Simulation summary

Cd8Zn4Se3S5Te4 (space group P1); DFT (PBEsol); unit cell volume (24 atoms) 634.6 Å³
alpha-Sn (space group Fd-3m); PW91; unit cell volume (8 atoms) 297.6 Å³
Pt4Au (space group C2/m); EAM (force field); unit cell volume 155.1 Å³; number of formula units Z 2
La4PdCu3 (space group Pmm2); r2SCAN meta-GGA; unit cell volume (8 atoms) 202.2 Å³